First-principles data

DFT-r2SCAN predicts that Hf₅K₄O₁₂ in #164 has an elastic shear modulus of 65.6 GPa, an E of 171 GPa, a Poisson's ratio ν of 0.31, a density ρ of 6.85 g/cc, a bulk modulus of 147 GPa and a universal anisotropy of 0.57.
DFT-r2SCAN predicts that AlGaZnS₄ in #82 has an elastic shear modulus of 31 GPa and an E of 78 GPa.